First-principles data

PET-MAD-S 1.6 (machine-learned potential) predicts that Zr3Ta6B2C (C2/m) has a unit-cell volume (24 atoms) of 403.1 Å³ and a volume per atom of 16.80 Å³.
r2SCAN meta-GGA predicts that tetragonal Ge$_{3}$Si (I-42d) has a unit-cell volume of 352.6 Å³, a number of formula units Z of 4 and a volume per atom of 22.04 Å³.